First-principles data

Compound  Space group  System  Theory  Remark  Result
ScAgNiGa  P-6m2  -  PET-OMat-S (machine-learned potential)  without LO-TO splitting  top zone-centre optical mode 251 cm^-1
Sr5Al5Ge  P-6m2  -  r2SCAN  -  density of states at the Fermi level 0.37 per eV per atom
BeCu<sub>3</sub>O<sub>4</sub>  P-43m  -  SevenNet-0 (machine-learned potential)  doubtful: the cell is unstable against strain in DFT  bulk modulus B<sub>0</sub> 142 GPa
SiP<sub>2</sub>O<sub>7</sub>  P6<sub>3</sub>/m  -  r2SCAN  -  pressure derivative of the band gap 78.3 meV/GPa; calculated slope of E<sub>g</sub> versus the natural logarithm of volume -6.70 eV; calculated V(∂E<sub>g</sub>^dir/∂V) -6.70 eV; K 85.5 GPa
Bi<sub>4</sub>O<sub>2</sub>(SO<sub>4</sub>)S<sub>3</sub>  C2  -  r2SCAN+rVV10  -  magnetization M 0.00 μ_B/atom
Sr<sub>3</sub>TiAl<sub>2</sub>O<sub>9</sub>  P-3m1  biaxially strained by +0.5% in the (0001) plane  MACE-MPA-0 (machine-learned potential)  without LO-TO splitting  top zone-centre optical mode 666 cm^-1
non-crystalline SiO<sub>2</sub>  -  Ca<sub>i</sub>, mean across sites  HSE06  this method missed its lab check; a learned potential made the glass; HSE06 spreads holes too much in silica  vertical CTL (+2 → +1) vs. VBM 6.31 eV; E<sub>c</sub> − E<sub>vert</sub>(+2→+1) 1.18 eV; vertical CTL (+1 → +2) vs. VBM 3.19 eV; E<sub>c</sub> − E<sub>vert</sub>(+1→+2) 4.30 eV; vertical CTL (+1 → 0) vs. VBM 6.68 eV; E<sub>c</sub> − E<sub>vert</sub>(+1→0) 0.82 eV
InZrS2  P3m1  -  r2SCAN+rVV10  -  plasma frequency 4.22 eV; root-mean-square Fermi velocity 5.86 ×10⁵ m/s; product of resistivity and mean free path 17.1 ×10⁻¹⁶ Ω m²; minimum plasma frequency 1.83 eV; ω<sub>p</sub>,max 5.00 eV; ρ × λ (best axis) 12.3 ×10⁻¹⁶ Ω m²